Simulation summary

We ran r2SCAN+D3(BJ)-ATM on tetragonal ordered Mg0.5Zn0.5SnAs2 [I-4, tetragonal] and found that its cell volume per atom is 26.1 A^3/atom.

When monoclinic MoFeO4 [P2/c, monoclinic] (start: r²SCAN+U) is calculated with G0W0 from r2SCAN+U with spin-orbit coupling, the CBM spin splitting (G0W0+SOC, r²SCAN+U starting point) is 0.00 eV.

When the (11-20) surface of Hg2ZnSTe2 [P3m1] (8.7 Å film) is calculated with r2SCAN, the ⟨dNN⟩ is 2.538 angstrom, the extent of the slab's atomic coordinates along the surface normal is 7.602 angstrom and the shortest interatomic contact is 2.257 angstrom.

When Co4PdPt5 [P4/mmm] is calculated with r2SCAN, the colour parameter L* is 86, the a* (CIELAB colour) is 0.00, the CIE b* is 2 and the CIE 1976 a,b chroma is 2.

When tetragonal NpRa2S6 [P4_2/nmc, tetragonal] is calculated with r2SCAN+rVV10, the energy above the ground-state hull is 4 meV/atom, the atomization energy per atom is 4.71 eV per atom, the theoretical density is 6.03 g cm⁻³ and the ΔHf (incl. SOC) is -1.733 eV per atom.

We ran r2SCAN+rVV10 on trigonal Tl3Ge3S2 [P-3m1, trigonal] and found that its net magnetization is 0.00 Bohr magnetons per atom.

We ran r2SCAN+rVV10 with HSE06 band edges on a hexagonal WSe2(0001)/α-Mg3Sb2(0001) heterostructure and found that its valence band offset (WSe2 relative to Mg3Sb2) is -1.01 eV and its conduction band offset (WSe2 relative to Mg3Sb2) is -0.110 eV.

We ran DD-RSH-CAM on Si_Al in AlYO3 perovskite and found that its ε(+1/−3) − Ev is 7.44 eV and its Ec − ε(+1/−3) is 1.50 eV.

When monoclinic CuNi4Ge [C2/m, monoclinic] is calculated with r2SCAN, the mean Ni Bader volume is 10.7 Å3, the mean Cu Bader volume is 10.5 Å3 and the mean Ge Bader volume is 12.5 Å3.

We ran r2SCAN+rVV10 on monoclinic Fr5H3Br2 [C2/m, monoclinic] and found that its electron density-of-states effective mass is 0.99 m_0, its NC (300 K) is 2.5e+19 cm^-3, its energy separation to the next conduction band is 0.26 eV, its effective mass of holes is 4.5 m_0, its valence band DOS mass is 5.7 m_0 and its VB effective density of states at 300 K is 3.4e+20 cm^-3.

When monoclinic C3H3KO3 [P2_1/c, monoclinic] is calculated with r2SCAN+SOC, the valence-band spin splitting is 0.00 meV, the valence-band spin-splitting coefficient α is 0.00 eV Å, the conduction-electron spin splitting is 0.00 meV and the conduction-band spin-splitting coefficient α is 0.00 eV Å.

When rhombohedral Ge3As2Se6 [R-3m, rhombohedral] is calculated with r2SCAN+rVV10 shifted to the HSE06 gap, the calculated onset–gap separation (E_onset − E_gap) is 0.02 eV, the direct absorption onset at α = 10 μm⁻¹ is 1.02 eV, the linear absorption coefficient (direct transitions, 589 nm) is 100 per μm and the limiting efficiency of a 0.5-micrometre-thick solar cell based on the direct absorption spectrum is 17.5 %.

When tetragonal Mg4La3 [I4/mmm, tetragonal] is calculated with r2SCAN, the imaginary part of the interband dielectric function at 3 eV is 7.7 and the imaginary part of the interband dielectric function at 5 eV is 3.0.

When monoclinic CuTlPO4 [C2/c, monoclinic] (temp. 600 K) is calculated with r2SCAN, the a-axis κph within one 100 nm crystallite is 0.68 W m-1 K-1, the b-axis κph within one 100 nm crystallite is 0.99 W m-1 K-1 and the phonon thermal conductivity in the c direction inside one 100 nm grain is 0.53 W m-1 K-1.

We ran PBEsol on MgTiCuZn [F-43m] (at 5 GPa) and found that its lowest optical phonon frequency at Γ (imaginary shown as negative) is 141.1 cm^-1.

We ran r2SCAN on hexagonal AuLaSi [P6_3/mmc, hexagonal] and found that its N(EF) including spin-orbit coupling is 0.38 per eV per atom.